r2SCAN run on YFe₂Ge₂ (space group No. 139) finished: interband ε_2 at 3 eV = 10, interband ε_2 at 5 eV = 9.4
r2SCAN run on Dy₂Rh₃Ge₅ (space group No. 72) finished: interband ε_2 at 3 eV = 14, interband ε_2 at 5 eV = 9.8